Calculated properties

monoclinic Hf2VS4 (C2/m) was studied in r2SCAN, where its Hf 5d electron count per atom (filled states) equals 3.0, its V 3d electron count per atom (filled states) equals 3.8, its mean energy of the filled vanadium 3d states measured from the Fermi level equals -2.27 eV, its S 3p electron count per atom (filled states) equals 4.6 and its mean energy of the filled sulfur 3p states measured from the Fermi level equals -4.93 eV.
NaGeP (P3m1) was studied in LDA, where its calculated lowest direct bandgap equals 1.623 eV.
monoclinic Ba2Mn(BO3)2 (C2/m) was studied in r²SCAN+U, where its V/N equals 13.0 Å3/atom.
Within r²SCAN+rVV10, Fr2SeBr4Cl2 (I4/mmm) is found to have a V/N of 33.8 Å3/atom.
Within r2SCAN, tetragonal NbCuGe (P4/nmm) is found to have a resistivity × MFP, worst axis of 38.0 ×10⁻¹⁶ Ω m².
cubic Ti3VN4 (Pm-3m) was studied in r2SCAN, where its Ti root mean square displacement (1D RMSD) at 0 K equals 0.039 angstrom, its V root mean square displacement (1D RMSD) at 0 K equals 0.038 angstrom and its N root mean square displacement (1D RMSD) at 0 K equals 0.049 angstrom.
monoclinic Zr2Sb (C2/m) was studied in r2SCAN, where its Bader partial charge averaged over Zr sites equals 0.92 e and its Bader partial charge averaged over Sb sites equals -1.85 e.
Within r2SCAN, Ni2RhGa (P4/mmm) is found to have a magnetization of 0.33 T and a spin polarization at the Fermi level of -30 %.
Within r²SCAN+U, cubic Mg2CoO4 (Fd-3m) is found to have a ΔE_hull of 138 meV atom⁻¹ and a calculated density of 3.96 g/cm3.
tetragonal LiPuN2 (I4_1/amd) was studied in r2SCAN, where its modulus of the nitrogen nuclear quadrupole coupling e²Qq/h equals 0.773 MHz and its highest nuclear quadrupole resonance frequency of nitrogen equals 0.606 MHz.
Within r2SCAN, tetragonal Sc3Mg2Al (P4/mmm) is found to have a 450 nm reflectance of 57 %, a 550 nm reflectance of 58 %, a 633 nm reflectance of 57 % and a 650 nm reflectance of 57 %.
Zn2NpI8 (C2/m) was studied in r²SCAN+rVV10, where its magnetic moment per atom equals 0.00 μB per atom.
monoclinic AuIn8Sn2 (C2/m) was studied in r2SCAN, where its CIELAB lightness equals 93, its CIELAB a* equals 0.00, its CIELAB b* equals -1 and its chroma in the CIE L*a*b* colour space equals 1.
Within r2SCAN, Ba2MgO2Cl2 (I4/mmm) is found to have an EFG Vzz (Ba) of 0.53 ×10²¹ V/m², a (Vxx − Vyy)/Vzz at the Ba site of 0.00, a modulus of the barium nuclear quadrupole coupling e²Qq/h of 3.04 MHz, a highest nuclear quadrupole resonance frequency of barium of 1.52 MHz, an EFG Vzz (Mg) of 4.14 ×10²¹ V/m² and a (Vxx − Vyy)/Vzz at the Mg site of 0.00.
Within r2SCAN, copper molybdate-III is found to have a magnetic moment per atom of 0.00 μB per atom.
rhombohedral TlDySe2 (R-3m) was studied in r²SCAN + spin-orbit coupling, where its conductivity-to-relaxation-time ratio (undoped, a direction, 900 K) equals 0.0016 ×10¹⁸ per Ω m s and its relaxation-time-normalized electrical conductivity of the undoped crystal parallel to the c axis at 900 K equals 0.0028 ×10¹⁸ per Ω m s.
monoclinic Y2CoNi (P2_1/m) was studied in r2SCAN, where its log-log slope of magnetic moment versus volume equals 1.85 and its bulk modulus (K) equals 70.2 GPa.
orthorhombic BaCaGaGe (Amm2) was studied in r2SCAN, where its Bader partial charge averaged over Ba sites equals 1.16 e, its Bader partial charge averaged over Ca sites equals 1.35 e, its Bader partial charge averaged over Ga sites equals -1.05 e and its Bader partial charge averaged over Ge sites equals -1.45 e.
Within rVV10, Mo3S2Se4 (P-3m1) (remark: without LO-TO splitting) is found to have an ω_max(Γ) of 366 1/cm.
Within r2SCAN, tetragonal Nb5Cr4Fe (P4/mmm) is found to have a G-modulus of 61.2 GPa, an E-modulus of 165 GPa, a Poisson's ratio (μ) of 0.35, a calculated density of 8.16 g/cm3, a bulk modulus (K) of 182 GPa and an elastic anisotropy index Aᵁ of 1.2.
Within r2SCAN, orthorhombic Ca2Zn2Ge3 (Cmcm) is found to have a resistivity × MFP, worst axis of 63.2 ×10⁻¹⁶ Ω m².
Y2In3UTe6 (C2/m) was studied in r²SCAN+rVV10, where its V/N equals 33.8 Å3/atom.
monoclinic lithium titanium pyrophosphate (P2_1) was studied in r²SCAN+U, where its stiffness coefficient c11 equals 141 GPa, its stiffness coefficient c12 equals 47.2 GPa, its stiffness coefficient c13 equals 46.9 GPa, its stiffness coefficient c22 equals 118 GPa, its stiffness coefficient c23 equals 58.5 GPa and its stiffness coefficient c33 equals 123 GPa.
Within r2SCAN, monoclinic GdIn3O6 (C2) is found to have a V/N of 13.8 Å3/atom.